DFT results

Calculations on monoclinic MnAlSi2 (space group P2_1/m, No. 11) with r2SCAN yield a unit cell volume (16 atoms) of 246.9 Å³.
Calculations on orthorhombic NbPt2 (space group Immm, No. 71) with PET-OMAD-S (machine-learned potential) yield a unit cell volume (Z = 2) of 93.22 Å³.
With HISS, we obtain for trigonal BaRhSbO6 (space group P312, No. 149) a unit cell volume of 135.7 Å³ and a number of atoms in the cell of 9.
Calculations on orthorhombic Ba2PtCu (space group Amm2, No. 38) with r2SCAN+rVV10 yield a unit-cell volume of 239.0 Å³ and a number of atoms in the cell of 8.
With r2SCAN, we obtain for half-Heusler ScPdSb (space group F-43m) a unit-cell volume of 255.1 Å³ and a number of atoms in the cell of 12.
With optPBE-vdW, we obtain for C6H9GaF3NO (space group P21/c) a unit cell volume of 841.0 Å³ and a number of formula units Z of 4.
Calculations on tetragonal ZrRh2Cu (space group I4/mmm, No. 139) with PBEsol yield a cell volume (Z = 2) of 118.7 Å³.
Calculations on orthorhombic AlB3N4 (space group Imm2, No. 44) with PBE+D4 yield a volume of the unit cell (Z = 2) of 155.9 Å³.
Calculations on wolframite-type GaTaO4 with PBEsol yield a volume of the unit cell of 127.7 Å³ and a number of formula units Z of 2.
Calculations on rhombohedral PtMnO2 (space group R-3m, No. 166) with SevenNet-0 (machine-learned potential) yield a cell volume (hexagonal axes, 12 atoms) of 144.8 Å³.
With r2SCAN+D4, we obtain for cubic UAl3 (space group Pm-3m, No. 221) a conventional cell volume (Z = 1) of 77.92 Å³ and a volume per atom of 19.48 Å³.
With AM05, we obtain for trigonal TiV2Si2C5 (space group P3m1, No. 156) a unit cell volume of 112.4 Å³, a number of formula units Z of 1 and a volume per atom of 11.24 Å³.
With r2SCAN, we obtain for orthorhombic NbCoB2 (space group Pnma, No. 62) a conventional cell volume (Z = 4) of 151.7 Å³.
With PBE, we obtain for orthorhombic InGaAsP (space group Pmm2, No. 25) a unit cell volume of 100.1 Å³ and a number of formula units Z of 1.
Calculations on monoclinic Ca3WO6 (space group P2_1/c, No. 14) with r2SCAN yield a conventional cell volume of 259.2 Å³ and a number of atoms in the cell of 20.
Calculations on tetragonal Zr4NiSi (space group I422, No. 97) with r2SCAN+rVV10 yield a unit-cell volume of 224.8 Å³, a number of formula units Z of 2 and a volume per atom of 18.74 Å³.
Calculations on MgHgZnCdTe4 (space group Cm) with AM05 yield a volume of the unit cell of 526.4 Å³ and a number of formula units Z of 2.
With LDA, we obtain for hexagonal BaAgSn (space group P-6m2, No. 187) a cell volume of 85.63 Å³ and a number of atoms in the cell of 3.
With PET-OMAD-S (machine-learned potential), we obtain for tetragonal SnSi2CGe2 (space group I-4m2, No. 119) a unit cell volume of 225.7 Å³, a number of atoms in the cell of 12 and a volume per atom of 18.81 Å³.
With MACE-MPA-0 (machine-learned potential), we obtain for tetragonal W4N3 (space group I4/mmm, No. 139) a unit-cell volume of 154.5 Å³ and a number of formula units Z of 2.
Calculations on orthorhombic Hf2CoAl3 (space group Cmmm, No. 65) with SOGGA11 yield a cell volume (Z = 2) of 206.7 Å³.
Calculations on orthorhombic Ta4SiTe4 (space group Pbam, No. 55) with r2SCAN yield a unit cell volume (Z = 4) of 1004 Å³.
With PET-MAD (a learned potential that was trained on r2SCAN), at its own relaxed structure and not DFT's, we obtain for orthorhombic PbBr2 a cell volume (12 atoms) of 379.2 Å³.
With PBEsol, we obtain for monoclinic CoCu (space group C2/m, No. 12) a unit-cell volume (8 atoms) of 87.57 Å³ and a volume per atom of 10.95 Å³.
Calculations on YScGaBr (space group P3m1) with r2SCAN yield a unit cell volume of 109.7 Å³, a number of atoms in the cell of 4 and a volume per atom of 27.42 Å³.
With BEEF-vdW, we obtain for orthorhombic CaYbCo4Ge4 (space group Cmmm, No. 65) a unit cell volume (Z = 2) of 325.6 Å³.
With r2SCAN, we obtain for SrAuGe (space group Pmmm) a conventional cell volume of 151.4 Å³, a number of formula units Z of 2 and a volume per atom of 25.24 Å³.
With PBEsol, we obtain for Zn2NI (space group Pnma) a volume of the unit cell of 308.1 Å³, a number of formula units Z of 4 and a volume per atom of 19.25 Å³.
With PBE, we obtain for In4AlP3As2 (space group P1) a unit cell volume (10 atoms) of 263.4 Å³.
With PBEsol, we obtain for rhombohedral Pd6Te3Se (space group R3, No. 146) a unit-cell volume (hexagonal axes, 30 atoms) of 604.9 Å³.
Calculations on trigonal Bi3Sb2Se (space group P-3m1, No. 164) with r2SCAN yield a volume of the conventional unit cell (Z = 1) of 185.1 Å³.
With rev-vdW-DF2, we obtain for monoclinic HfZrSe2Te2 (space group P2/m, No. 10) a unit cell volume (6 atoms) of 169.7 Å³.